At the r²SCAN+rVV10 level, ordered CaTe0.8Se0.2 (Immm) shows a B/G of 1.50, a speed of sound (longitudinal) of 4.38 km/s, a transverse acoustic velocity of 2.60 km/s, a mean sound velocity vm of 2.88 km/s, a θD of 274 K and a theoretical minimum κL of 0.54 W m-1 K-1.

At the DFT-r2SCAN level, Ca2ZnMoO6 (P21/c) shows a B/G of 2.29, a speed of sound (longitudinal) of 7.12 km/s, a transverse acoustic velocity of 3.74 km/s, a mean sound velocity vm of 4.18 km/s, a θD of 550 K and a theoretical minimum κL of 1.6 W m-1 K-1.

At the DFT-r2SCAN level, ScRu2Al (P4/mmm) (remark: metallic, and in good metals electrons carry most of the heat) shows a B/G of 2.30, a speed of sound (longitudinal) of 6.10 km/s, a transverse acoustic velocity of 3.20 km/s, a mean sound velocity vm of 3.58 km/s, a θD of 435 K and a theoretical minimum κL of 1.2 W m-1 K-1.

At the DFT-r2SCAN level, Y3Cu3Sb4 (I-43d) shows a B/G of 1.51, a speed of sound (longitudinal) of 4.65 km/s, a transverse acoustic velocity of 2.76 km/s, a mean sound velocity vm of 3.05 km/s, a θD of 325 K and a theoretical minimum κL of 0.72 W m-1 K-1.